DFT results

With rVV10, we obtain for C8H7AsO2 (P21) a bulk modulus of 11 GPa. Calculations on YGaN2 (P3121) with SOGGA yield a mean electron effective mass of 0.44 electron masses. Calculations on Hg$_3$TeSe$_2$ (Cmc2$_1$) with HSE06 yield a formation energy of -0.28 eV per atom. With r2SCAN + spin-orbit coupling, we obtain for holes in the valence band of monoclinic Sr$_2$CaWO$_6$ (remark: The holes are so heavy that they may hop rather than move in bands, which the calculation assumes) a Seebeck coefficient at 600 K (doping 1e+18 per cm³) of 867 μV/K, a Seebeck coefficient at 600 K (doping 1e+19 per cm³) of 668 μV/K, a Seebeck coefficient at 600 K (doping 1e+20 per cm³) of 470 μV/K and a Seebeck coefficient at 600 K (doping 1e+21 per cm³) of 272 μV/K. With r2SCAN with HSE06 band edges, we obtain for the crystalline Ni$_3$Ta/HfO$_2$ interface (remark: a learned potential made the glass; doubtful) a hole barrier of 3.806 eV. With r2SCAN with HSE06 band edges, we obtain for Cu on the Zr site in CuInZrSe$_3$ (Cmcm) (optimal growth conditions for forming the defect) (remark: further charges may be stable) a formation energy with Fermi level at valence band top (charge 0) of 2.22 eV, a formation energy with Fermi level at valence band top (charge -1) of 2.22 eV, a formation energy with Fermi level at valence band top (charge -2) of 2.23 eV and a formation energy with Fermi level at valence band top (charge -3) of 2.23 eV. Calculations on a (110)-oriented surface of TiCoPtZn (F-43m) (terminated by TiCoPtZn over TiCoPtZn) with r2SCAN yield a surface energy of 2.11 J/m². With r2SCAN, we obtain for TiPt6Zn (P4/mmm) a unscreened plasma energy of free electrons of 4.57 eV, a least unscreened plasma energy over polarisations of 4.39 eV, a lowest plasmon of 21.10 eV, a sunlight absorbed by an opaque piece of 37 %, a daylight through a 10 nm film of 9 % and a width of hyperbolic range of 0.00 eV. With PBEsol, we obtain for Ti$_3$RuCu$_2$ (P4/mmm) a density of states within about 0.4 eV of the Fermi level of 0.972 states/eV per atom, a spin polarisation near the Fermi level of 1.95 % and a largest spin moment on one atom of 0.527 μB. With r2SCAN, we obtain for the (010) surface of K2HgCl4·H2O (Pbam) (ending in KCl2 over K, from the bulk band edges) a surface electron affinity of 3.03 eV. With r2SCAN+rVV10, we obtain for Re(0001) on Ca-ended CaSnO3(010) (orthorhombic perovskite structure) (remark: this method failed a lab check: a work of adhesion's change between two substrates) a work of separation of 1.22 J/m², a work of adhesion (at most twice the metal's surface energy) of 1.22 J/m² and a contact angle of 128 degrees. Calculations on ZnF$_2$(100) [P4$_2$/mnm] with a La(0001) [P6$_3$/mmc] overlayer with r2SCAN+rVV10 (remark: this method failed a lab check: work of separation) yield a work of separation of 2.69 J/m². With r2SCAN+rVV10, we obtain for Na$_3$Tl$_2$InI$_6$ (C2/m) a field gradient Vzz (Tl) of -3.13 ×10²¹ V/m², a field gradient's asymmetry (Tl) of 0.01, a field gradient Vzz (In) of -1.15 ×10²¹ V/m², a field gradient's asymmetry (In) of 0.00, a quadrupole coupling size (In) of 21.4 MHz and a highest NQR line (In) of 3.57 MHz. With PBEsol, we obtain for Rb2LaBiTe4 (P2/m) a hole mass (harmonic mean over directions) of 0.546 m_e, a shear modulus (Hill average) of 14.43 GPa, a Young's modulus (Hill average) of 36.74 GPa, a Poisson's ratio (Hill average) of 0.273 and a longitudinal speed of sound in a polycrystal of 2.895 km/s. Calculations on SrAcAgS$_3$ (Cmcm) with r2SCAN+rVV10 shifted to the HSE06 gap yield an onset of direct absorption at 1 per μm of 3.27 eV, a computed onset above band gap of 0.35 eV, an onset of direct absorption at 10 per μm of 3.81 eV, a direct absorption at 589 nm of 0.00 per μm and an efficiency of an ideal solar cell 0.5 μm thick by direct absorption of 2.2 %. With MACE-MPA-0 (machine-learned potential), we obtain for LaZnPO (R-3m) ([11-20] axis strained by -4.5%, remaining dimensions unchanged) a lowest optical phonon at the zone centre (negative if imaginary) of 75.17 cm⁻¹. With r2SCAN+D4, we obtain for H$_4$Si$_3$O$_4$ (P2$_1$/c) an exfoliation energy of 10.0 meV/Å². Calculations on KFePdF$_6$ (P312) with r2SCAN+U shifted to the HSE06 gap yield a refractive index at long wavelengths of 1.51, an electronic permittivity of 2.29, a refractive index at 589 nm of 1.53, a birefringence at long wavelengths of 0.063, a birefringence at 589 nm of 0.073 and a Abbe number of 33. With r2SCAN, we obtain for AgPtTeO$_6$ (C2/c) a distance to the next valence band of its spin of 0.14 eV. With r2SCAN+rVV10, we obtain for PbZrO$_3$ (R-3) (calculated at 600 K) a lattice thermal conductivity (a) of 3.4 W/(m K) and a lattice thermal conductivity (b) of 3.4 W/(m K). Calculations on Cs2MgGeTe4 (I-42m) with r2SCAN+rVV10 shifted to the HSE06 gap yield a refractive index at long wavelengths of 2.42, an electronic permittivity of 5.85, a refractive index at 589 nm of 2.72, a birefringence at long wavelengths of 0.177, a birefringence at 589 nm of 0.225 and an onset of direct absorption at 1 per μm of 2.34 eV. Calculations on InSiTe (R-3m) (at 300 K) with r2SCAN+rVV10 yield a lattice thermal conductivity of 15 W/(m K), an isotopically pure lattice thermal conductivity of 16 W/(m K), a lattice thermal conductivity in 100 nm grains of 7.7 W/(m K), a lattice thermal diffusivity of 12 mm²/s, an isochoric heat capacity of 1.29 MJ/(m³ K) and a heat capacity weighted anharmonic linewidth percent of frequency of 0.46. Calculations on Cs$_6$MnTe$_4$ (P6$_3$mc) with r2SCAN+rVV10 yield an electrons per atom (filled shells, Te 5p) of 5.3 and a band centre from the valence band top (filled shells, Te 5p) of -0.93 eV. Calculations on a 2D slab of GeS (P3m1) (2 layers thick) with rVV10 yield a cleavage energy of 0.47 J/m².